SrPt₂In (space group R3̄m, No. 166) by DFT (r2SCAN) -> interband contribution to ε2 at 3 eV 6.5, interband contribution to ε2 at 5 eV 4.0
Na3YPu2Te6 (space group C2/m) by r2SCAN+rVV10 shifted to the HSE06 gap -> zero-frequency electronic refractive index 2.53, ε_inf 6.38, refractive index n (λ = 589 nm) 2.86, long-wavelength birefringence 0.223, birefringence value (Δn) at λ = 589 nm 0.466, photon energy hν at the 1 per micron onset of direct absorption 2.10 eV